Computed values

According to DFT (PBEsol), Tl2MnF4 (I4/mmm) (remark: doubtful: the cell is unstable against strain in DFT) has an elastic constant C11 of 81.14 GPa, an elastic constant C12 of 33.58 GPa, an elastic constant C13 of 37.99 GPa, an elastic constant C33 of 79.94 GPa and an elastic constant C44 of -1.53 GPa.
According to PET-MAD-S 1.6 (machine-learned potential), Y2Cl3I3 (P-6) (remark: doubtful: it relaxed to a cell whose proportions differ from the given one's by over 8%) has an elastic constant C11 of 7.42 GPa, an elastic constant C12 of 8.12 GPa, an elastic constant C13 of 15.86 GPa, an elastic constant C33 of 86.31 GPa and an elastic constant C44 of 17.33 GPa.